First-principles data

- rhombohedral Zn₁₇ZrMg in R3m, rhombohedral: r²SCAN zirconium 4d density of states at the Fermi energy per eV per zirconium atom 0.76, zinc 3d density of states at the Fermi energy per eV per zinc atom 0.006
- tetragonal MoNbFeO₆ in P4₂nm, tetragonal: r²SCAN+U antiferromagnetic ordering temperature 86 K, TMF 148 K, Weiss constant θ -16 K, width of the magnon spectrum 83 meV, maximum magnon velocity 5.9 km s⁻¹, slowest spin-wave velocity vsw 3.6 km s⁻¹